DFT results

compound & symmetry & functional & result \\
\hline
Ni$_{3}$SiC & Pm$\bar{3}$m, No. 221 & r2SCAN meta-GGA & unit cell volume 51.70 Å³; number of atoms in the cell 5 \\
CoWCl5 & R3m & r2SCAN+U & unit cell volume (hexagonal axes, Z = 6) 1249 Å³ \\
La$_{2}$PAs & R$\bar{3}$m, No. 166 & rMS-RPBEl & unit cell volume (hexagonal axes) 345.7 Å³; number of formula units Z 3 \\
TiAu4 & I4/m & DFT-LDA & unit cell volume (10 atoms) 162.6 Å³ \\
Mo$_{2}$Zr$_{2}$TiN$_{5}$ & R$\bar{3}$m, No. 166 & DFT (PBEsol) & unit cell volume (hexagonal axes, 30 atoms) 313.5 Å³ \\
Ag4Sn3 & R-3m & DFT (PBEsol) & unit cell volume (hexagonal axes, Z = 3) 428.4 Å³ \\
Ba$_{2}$Cu$_{2}$HfSe$_{3}$S$_{2}$ & C2/m, No. 12 & DFT (PBEsol) & unit cell volume (20 atoms) 457.6 Å³ \\
Rh5Ag & Cmmm & r2SCAN meta-GGA & unit cell volume (Z = 2) 171.3 Å³ \\
V$_{4}$Ir$_{4}$Zn$_{3}$Cu & I4mm, No. 107 & r2SCAN meta-GGA & unit cell volume (24 atoms) 322.9 Å³; volume per atom 13.45 Å³ \\
NbO2F & Cc & r2SCAN meta-GGA & unit cell volume 237.1 Å³; number of formula units Z 4 \\
Ta$_{4}$GaGeC$_{2}$ & P$\bar{6}$m2, No. 187 & r2SCAN+D3(BJ)-ATM+SOC & unit cell volume (Z = 1) 112.4 Å³ \\
Sr$_{2}$YAlTe$_{5}$ & Cmc2$_{1}$, No. 36 & r2SCAN+rVV10 & unit cell volume (Z = 4) 1191 Å³ \\
Cd$_{3}$In$_{2}$Se$_{6}$ & R3, No. 146 & r2SCAN+rVV10 & unit cell volume (hexagonal axes, 33 atoms) 951.1 Å³ \\
SmZrPt$_{6}$ & P4/mmm, No. 123 & r2SCAN meta-GGA & unit cell volume 135.8 Å³; number of atoms in the cell 8; volume per atom 16.98 Å³ \\
MgZr$_{2}$N$_{3}$ & Immm, No. 71 & r2SCAN meta-GGA & unit cell volume 138.8 Å³; number of atoms in the cell 12; volume per atom 11.57 Å³ \\
MgCd2ZnTe4 & P3m1 & PET-OMAD-S (machine-learned potential) & unit cell volume 259.4 Å³; number of formula units Z 1 \\
cubic perovskite KTaO$_{3}$ & - & r2SCAN meta-GGA & unit cell volume 63.55 Å³; number of atoms in the cell 5; volume per atom 12.71 Å³ \\
Ba$_{3}$SrN$_{4}$Cl$_{2}$ & P1, No. 1 & PET-OMAD-S (machine-learned potential) & unit cell volume 218.9 Å³; number of atoms in the cell 10 \\
Ca$_{8}$Zn$_{3}$CoSi$_{8}$O$_{28}$ & P$\bar{4}$, No. 81 & r2SCAN+U & unit cell volume 610.1 Å³; number of formula units Z 1; volume per atom 12.71 Å³ \\
Hg3In2Ga4S12 & I-4 & r2SCAN+rVV10 & unit cell volume 990.8 Å³; number of atoms in the cell 42; volume per atom 23.59 Å³ \\
RuAg$_{2}$O$_{5}$ & I4mm, No. 107 & vdW-DF2 & unit cell volume 267.8 Å³; number of formula units Z 2 \\
MgAg$_{2}$SiS$_{4}$ & I$\bar{4}$2m, No. 121 & r2SCAN+D3(BJ) & unit cell volume (Z = 2) 340.9 Å³; volume per atom 21.31 Å³ \\
Cu$_{2}$NF & P$\bar{4}$m2, No. 115 & DFT-LDA & unit cell volume 43.95 Å³; number of formula units Z 1; volume per atom 10.99 Å³ \\
SrAu$_{5}$In & I$\bar{4}$m2, No. 119 & r2SCAN+rVV10 & unit cell volume 285.0 Å³; number of formula units Z 2 \\